When ThMoTe₂O₉ (No. 15) is calculated with r2SCAN, the shear modulus μ is 26 GPa and the modulus of elasticity in tension is 67 GPa.
We ran r²SCAN+rVV10 on Sr₈ON₄ (No. 216) and found that its shear modulus μ is 18.3 GPa, its modulus of elasticity in tension is 48.6 GPa, its Poisson coefficient is 0.33, its mass density is 3.97 g/cm^3, its inverse volume compressibility is 46.4 GPa and its AU is 1.7.